First-principles data

| Formula | Space group | expt. | Functional | Result |
|---|---|---|---|---|
| CoSiO3 | #61 | density 4.222 g/cm³ (orthopyroxene) | r²SCAN+U | shear modulus μ 63.2 GPa; modulus of elasticity in tension 158 GPa; transverse contraction ratio 0.25; crystal density 4.21 g/cm^3; B 103 GPa; A^U 0.12 |
| Cu2Ir | #12 | - | DFT-r2SCAN | shear modulus μ 79.7 GPa; modulus of elasticity in tension 213 GPa; transverse contraction ratio 0.33; crystal density 14.1 g/cm^3; B 211 GPa; A^U 2.1 |
| Mg24Ho5 | #217 | - | DFT-r2SCAN | shear modulus μ 24.0 GPa; modulus of elasticity in tension 60.6 GPa; transverse contraction ratio 0.26; crystal density 3.32 g/cm^3; B 42.2 GPa; A^U 0.25 |
| Sc4Rh2PdAu | R-3m | - | DFT-r2SCAN | shear modulus μ 38.9 GPa; modulus of elasticity in tension 106 GPa; transverse contraction ratio 0.37; crystal density 8.12 g/cm^3; B 132 GPa; A^U 0.23 |
| Rh2MgCaGe2 | #164 | - | DFT-r2SCAN | shear modulus μ 45.7 GPa; modulus of elasticity in tension 116 GPa; transverse contraction ratio 0.27; crystal density 6.31 g/cm^3; B 80.2 GPa; A^U 1.4 |
| Fe4CoPd3Al8 | I4/mmm | - | r²SCAN+rVV10 | shear modulus μ 87 GPa; modulus of elasticity in tension 219 GPa |
| Ga9Ba19N9 | #12 | - | r²SCAN+rVV10 | shear modulus μ 9 GPa; modulus of elasticity in tension 25 GPa |
| Hf3Te4 | #12 | - | r²SCAN+rVV10 | shear modulus μ 40.6 GPa; modulus of elasticity in tension 102 GPa; transverse contraction ratio 0.26; crystal density 9.45 g/cm^3; B 70.5 GPa; A^U 0.80 |
| CuCaF6 | #2 | - | DFT-r2SCAN | shear modulus μ 16.4 GPa; modulus of elasticity in tension 43.5 GPa; transverse contraction ratio 0.33; crystal density 3.59 g/cm^3; B 35.5 GPa; A^U 12 |
| Ni3CoCa2As4 | #115 | - | DFT-r2SCAN | shear modulus μ 47.9 GPa; modulus of elasticity in tension 125 GPa; transverse contraction ratio 0.30; crystal density 6.30 g/cm^3; B 107 GPa; A^U 0.08 |
| IrSi3P2 | #1 | - | DFT-r2SCAN | shear modulus μ 95.8 GPa; modulus of elasticity in tension 235 GPa; transverse contraction ratio 0.22; crystal density 5.61 g/cm^3; B 140 GPa; A^U 0.72 |
| Hf4ZnInN2 | P-6m2 | - | DFT-r2SCAN | shear modulus μ 100 GPa; modulus of elasticity in tension 248 GPa; transverse contraction ratio 0.24; crystal density 11.9 g/cm^3; B 156 GPa; A^U 0.11 |
| GaZnPt | #131 | - | DFT-r2SCAN | shear modulus μ 14 GPa; modulus of elasticity in tension 41 GPa |
| Al8NiHf2 | #123 | - | DFT-r2SCAN | shear modulus μ 72.4 GPa; modulus of elasticity in tension 180 GPa; transverse contraction ratio 0.24; crystal density 5.88 g/cm^3; B 117 GPa; A^U 0.07 |
| AlCuTeS | #9 | - | DFT-r2SCAN | shear modulus μ 32 GPa; modulus of elasticity in tension 84 GPa |
| SnHfBa2O6 | #225 | - | DFT-r2SCAN | shear modulus μ 103 GPa; modulus of elasticity in tension 257 GPa; transverse contraction ratio 0.24; crystal density 7.75 g/cm^3; B 166 GPa; A^U 0.01 |
| Li3Nd2B3O9 | #14 | - | r²SCAN+rVV10 | shear modulus μ 47 GPa; modulus of elasticity in tension 124 GPa |
| Y3VFe8 | R3m | - | DFT-r2SCAN | shear modulus μ 61.4 GPa; modulus of elasticity in tension 154 GPa; transverse contraction ratio 0.26; crystal density 6.69 g/cm^3; B 106 GPa; A^U 0.06 |
| Sn2SeS | #31 | - | r²SCAN+rVV10 | shear modulus μ 21.0 GPa; modulus of elasticity in tension 51.6 GPa; transverse contraction ratio 0.23; crystal density 5.59 g/cm^3; B 29.5 GPa; A^U 1.6 |
| IrSbSe4 | #12 | - | r²SCAN+rVV10 | shear modulus μ 26 GPa; modulus of elasticity in tension 65 GPa |
| In3NiSr | #107 | - | DFT-r2SCAN | shear modulus μ 23.5 GPa; modulus of elasticity in tension 62.1 GPa; transverse contraction ratio 0.32; crystal density 6.69 g/cm^3; B 57.1 GPa; A^U 0.70 |
| SnLaSi | #63 | - | DFT-r2SCAN | shear modulus μ 35.4 GPa; modulus of elasticity in tension 90.1 GPa; transverse contraction ratio 0.27; crystal density 5.86 g/cm^3; B 64.5 GPa; A^U 1.0 |
| PtCo2Mo | #119 | - | DFT-r2SCAN | shear modulus μ 110 GPa; modulus of elasticity in tension 284 GPa; transverse contraction ratio 0.30; crystal density 13 g/cm^3; B 232 GPa; A^U 1.5 |
| AmZnCsS3 | #63 | - | DFT-r2SCAN | shear modulus μ 15 GPa; modulus of elasticity in tension 39 GPa |
| 4H-SiC | P63mc | Young's modulus 440 GPa (mixed 4H and 6H, ceramic, 1 wt% C added, 0.22 wt% O in powder, mainly 6H), Poisson's ratio 0.14 (4H, single crystal, 298 K), density 3.2 g/cm³ (4-layer polytype, ceramic, sintered, mixed 4H/6H, powder with 1.69 wt% O), bulk modulus 220 GPa (4H, 300 K); SiC (phase not stated): shear modulus 168 GPa (298 K) | DFT-r2SCAN | shear modulus μ 202 GPa; modulus of elasticity in tension 468 GPa; transverse contraction ratio 0.16; crystal density 3.22 g/cm^3; B 228 GPa; A^U 0.12 |
| Ag6InSb | P4/mmm | - | DFT-r2SCAN | shear modulus μ 25.2 GPa; modulus of elasticity in tension 69.2 GPa; transverse contraction ratio 0.37; crystal density 9.73 g/cm^3; B 90.1 GPa; A^U 0.32 |
| CrScO4 | #141 | - | r²SCAN+U | shear modulus μ 50 GPa; modulus of elasticity in tension 137 GPa |
| MgAlBO4 | Pnma | density 3.5 g/cm³ (sinhalite) | DFT-r2SCAN | shear modulus μ 122 GPa; modulus of elasticity in tension 299 GPa; transverse contraction ratio 0.22; crystal density 3.46 g/cm^3; B 176 GPa; A^U 0.25 |
| VSiO3 | #15 | - | DFT-r2SCAN | shear modulus μ 78 GPa; modulus of elasticity in tension 199 GPa |
| TaHfB3 | #63 | - | DFT-r2SCAN | shear modulus μ 240 GPa; modulus of elasticity in tension 558 GPa; transverse contraction ratio 0.16; crystal density 12.5 g/cm^3; B 276 GPa; A^U 0.14 |
| Co3Cu3Te2O12 | #199 | - | r²SCAN+U | shear modulus μ 60 GPa; modulus of elasticity in tension 160 GPa |
| Co2ZrB2 | #139 | - | DFT-r2SCAN | shear modulus μ 172 GPa; modulus of elasticity in tension 417 GPa; transverse contraction ratio 0.21; crystal density 7.50 g/cm^3; B 242 GPa; A^U 0.37 |